Calculated properties

Crystal; Symmetry; System; Method; Remark; Highest Γ-point phonon frequency [cm^-1]
GaAl₂B₂N₅; Cm, #8; +3.6% shear strain between [001] and [010]; PET-MAD-S 1.6 (machine-learned potential); without LO-TO splitting; 1017
SrSn₂F₆; C2/c, #15; -; r2SCAN; "has imaginary modes; without LO-TO splitting"; 444
Sn₅Ge₄Si; Imm2, #44; +0.75% shear strain between [001] and [100]; r2SCAN; without LO-TO splitting; 345
K4RuO4; C2/m; -; MACE-MPA-0 (machine-learned potential); without LO-TO splitting; 614
KTlAgTaSe₄; I222, #23; on the lattice of KTlInTaSe4; PBEsol; without LO-TO splitting; 253
TiFeNiAl; F-43m, #216; +4.5% biaxial strain in the (001) plane, other dimensions held; r2SCAN; "doubtful; without LO-TO splitting"; 318
PtIn₂; Fm-3m, #225; -1.2% biaxial strain in the (111) plane; HSE06; without LO-TO splitting; 144
MnPtCoAl; F-43m, #216; -; HSE06; without LO-TO splitting; 291
Sr₄V₂O₉; P-3c1, #165; -; r2SCAN; "has imaginary modes; without LO-TO splitting"; 743
Mo₂Ag₂Cu; I4mm, #107; +1.6% uniaxial strain along [001]; EAM (force field); "doubtful: it relaxed to a cell whose proportions differ from the given one's by over 8%; without LO-TO splitting"; 201
Y₃PdZn₂; P4/mmm, #123; -; HSE06; without LO-TO splitting; 171
MgSc₂SeSTe₂; P1, #1; -; r2SCAN; without LO-TO splitting; 329
HgZn₃S₃Se; R3m, #160; -; PBEsol; without LO-TO splitting; 332
Pd₄Se₃S₅; P3m1, #156; -; rVV10; without LO-TO splitting; 291
GaAsO₄; Cmmm, #65; -; PBEsol; without LO-TO splitting; 798
NaZn(SO₄)F; C2/c, #15; -; r2SCAN; without LO-TO splitting; 1144